First-principles data

compound & symmetry & functional & result \\
\hline
PtNi$_{4}$Co$_{2}$Mn & Fmm2 & MACE-MPA-0 (machine-learned potential) & volume of the conventional unit cell 382.8 Å³; number of atoms in the cell 32 \\
SnPb$_{2}$CaTe$_{3}$S & Pm & MACE-MPA-0 (machine-learned potential) & volume of the conventional unit cell (8 atoms) 262.4 Å³ \\
hexagonal cadmium(II) sulfide & - & PBE & volume of the conventional unit cell (Z = 2) 104.7 Å³ \\
Pb$_{2}$ZnWO$_{6}$ (lead zinc tungstate) & R$\bar{3}$ & r2SCAN & volume of the conventional unit cell (hexagonal axes) 383.1 Å³; number of formula units Z 3 \\
Rb2CuSb & Cmcm & r2SCAN+rVV10 & volume of the conventional unit cell (16 atoms) 563.5 Å³ \\
C$_{9}$H$_{14}$ClN$_{3}$O$_{3}$ & P2$_{1}$ & r2SCAN+rVV10 & volume of the conventional unit cell (60 atoms) 522.0 Å³ \\
NaIn & Fd-3m & r2SCAN+SOC & volume of the conventional unit cell 393.1 Å³; number of formula units Z 8; volume per atom 24.57 Å³ \\
TaGa$_{2}$CuN$_{4}$ & Pmn2$_{1}$ & r2SCAN & volume of the conventional unit cell (Z = 2) 192.0 Å³ \\
In$_{3}$La & I4/mmm & LDA & volume of the conventional unit cell (Z = 2) 208.3 Å³ \\
face-centered cubic platinum & - & LDA & volume of the conventional unit cell 58.84 Å³; number of atoms in the cell 4 \\
ordered PbZnS$_{1.5}$Se$_{0.5}$ & R$\bar{3}$m & r2SCAN & volume of the conventional unit cell (hexagonal axes) 518.8 Å³; number of atoms in the cell 24 \\
CoHf$_{2}$ & I4/mcm & CHGNet 0.3.0 (machine-learned potential) & volume of the conventional unit cell (Z = 4) 214.3 Å³; volume per atom 17.86 Å³ \\